Calculations on Sr4MgO5 in I4/m with AM05 (remark: doubtful: it includes the strain energy of another functional's geometry) yield a formation energy of -2.57 eV/atom.
Calculations on the 189Os Mössbauer spectrum of HfTi4Os in C2/m with r2SCAN meta-GGA yield an isomer shift against a source of ¹⁸⁹Ir (Os) of -1.72 mm/s.
With r2SCAN meta-GGA, we obtain for BaMg2Zn in Cmcm a bulk modulus of 26 GPa.
With PET-OMAD-S (machine-learned potential), we obtain for CHf2 in P-31m (on the lattice of Nb2C) (remark: without LO-TO splitting) a highest zone-center phonon frequency of 696 cm-1.
With DFT (PBEsol), we obtain for Mg2Pb3S5 in C2/m a formation energy of -0.85 eV/atom.
With r2SCAN meta-GGA, we obtain for B4MnW3 in Pmm2 a magnetisation of 0.39 T and a spin polarisation at Fermi level of -10 %.
With r2SCAN+rVV10, we obtain for F2GeO in Pnna a bulk modulus of 9 GPa.
With DFT (PBEsol), we obtain for MgNZr2 in R3m a volume of 17.7 Å³/atom.
Calculations on GePuS4Tl in P-1 with HSE06 hybrid DFT yield a theoretical band gap of 2.53 eV.
Calculations on Ca2CeSe6Tl3 in C2/m with r2SCAN+rVV10 yield a colour CIELAB (L*) of 55, a colour CIELAB (a*) of 5, a colour CIELAB (b*) of 6 and a colour CIELAB (C*) of 8.
Calculations on Al2CoNiPt2Ti2 in P-4m2 with r2SCAN meta-GGA yield a largest spin moment within a sphere of 1.69 μB.
With HSE06 + spin-orbit coupling, we obtain for holes in c-HfO2 a Seebeck coefficient at 300 K (doping 1e+18 per cm³) of 622 μV/K, a Seebeck coefficient at 300 K (doping 1e+19 per cm³) of 425 μV/K, a Seebeck coefficient at 300 K (doping 1e+20 per cm³) of 232 μV/K and a Seebeck coefficient at 300 K (doping 1e+21 per cm³) of 81 μV/K.
With optPBE-vdW, we obtain for CrMnSe4 in P2/m a net magnetic moment of 0.86 μB/atom.
With GAM, we obtain for LaTiNi2 in Amm2 (on the lattice of LaScNi2) a mean Fermi velocity of 1.672 10⁵ m/s.
Calculations on AgCrPd2 in P4/mmm (at 16 GPa) with r2SCAN meta-GGA yield a density of states within about 0.2 eV of the Fermi level of 0.605 states/eV per atom, a mean Fermi velocity of 4.282 10⁵ m/s, a spin polarisation near the Fermi level of 61.06 % and a largest spin moment on one atom of 3.544 μB.
With r2SCAN+U, we obtain for Ce2SF4 in R-3m an energy above hull of 7 meV/atom and a density of 5.84 g/cm³.
With r2SCAN meta-GGA, we obtain for Au6CuZn8 in R-3 a resistivity times mean free path along worst axis of 11.9 ×10⁻¹⁶ Ω m².
With r2SCAN meta-GGA, we obtain for Mg14NiGa in Amm2 a states at the Fermi level of 0.35 per eV per atom.
With HSE06 + spin-orbit coupling, we obtain for holes in Ag2Ba3Te4 in C2/m a highest power factor over relaxation time (300 K) of 5.7 ×10¹⁰ W/(m K² s), a highest power factor over relaxation time (600 K) of 16 ×10¹⁰ W/(m K² s) and a highest power factor over relaxation time (900 K) of 25 ×10¹⁰ W/(m K² s).
Calculations on the tetragonal Nb5Te4(110)/chalcopyrite AgGaTe2(110) interface with r2SCAN+rVV10 (remark: this method failed a lab check: work of separation) yield a work of separation of 0.62 J/m².
Calculations on Au2Ba3Ge4Pd2 in Immm with r2SCAN meta-GGA yield a states at the Fermi level of 0.69 per eV per atom.
With HSE06 hybrid DFT, we obtain for LiYbS2 in R-3m a volume of 19.4 Å³/atom.
Calculations on Nb6NiGa2 in P-62m with r2SCAN meta-GGA yield a mean interband ε2 from 800 to 2500 nm of 46.
With r2SCAN with HSE06 band edges, we obtain for the point defect Vac_Mg in CaMgO7P2 in P-1 a transition level above valence band (+2/+1) of 0.32 eV, a transition level below conduction band (+2/+1) of 6.89 eV, a transition level above valence band (-1/-2) of 2.46 eV and a transition level below conduction band (-1/-2) of 4.75 eV.
Calculations on Ba6MgZnO8 in R32 with HSE06 hybrid DFT yield a lattice constant a of 7.933 Å, a lattice constant c of 16.46 Å, a density of 5.784 g/cm³ and a mean distance to the nearest neighbour of 2.315 Å.
Calculations on the point defect Sr_Ag in orthorhombic AgGaS2 with r2SCAN with HSE06 band edges yield a transition level above valence band (+1/0) of 2.35 eV and a transition level below conduction band (+1/0) of 0.03 eV.
With r2SCAN + spin-orbit coupling, we obtain for AlCuGeSe4 in I-4 (remark: The undoped crystal's own electrons and holes change the coefficient by 10 μV/K or more up to 10¹⁸ per cm³ at 900 K, and the second set's often at heavier doping and lower temperature too. Those values hang on the gap, and on giving electrons and holes the same relaxation time. r2SCAN usually makes a gap too narrow. HSE06 gives these bands a gap of 1.95 eV) a undoped Seebeck coefficient (a, 600 K) of -469 μV/K, a undoped Seebeck coefficient (a, 900 K) of -330 μV/K, a undoped Seebeck coefficient (c, 600 K) of -672 μV/K and a undoped Seebeck coefficient (c, 900 K) of -428 μV/K.
Calculations on C3Ge2Si3Sn4 in P1 with optB86b-vdW (remark: doubtful: it includes the strain energy of another functional's geometry) yield a formation energy of 0.64 eV/atom.
Calculations on the VS2 bilayer with r2SCAN+rVV10 (remark: this method failed a lab check: work of separation) yield a work of separation of 0.323 J/m².
Calculations on Sr2SnO4 in Cmce with r2SCAN meta-GGA yield a strongest infrared line of 276 cm-1, a strongest infrared line's intensity of 835 km/mol, a total infrared intensity of 4673 km/mol and a highest polar longitudinal frequency of 742 cm-1.
With r2SCAN meta-GGA, we obtain for GeIrLa in P63/mmc an interband ε2 (0.5 eV) of 60, an interband ε2 (0.75 eV) of 49, an interband ε2 (1 eV) of 37, an interband ε2 (1.25 eV) of 19, an interband ε2 (1.5 eV) of 13 and an interband ε2 (2 eV) of 13.
Calculations on L12 CrPd3 in Pm-3m with r2SCAN meta-GGA (remark: not the ground state) yield a lowest optical phonon at the zone centre (negative if imaginary) of 140.5 cm⁻¹.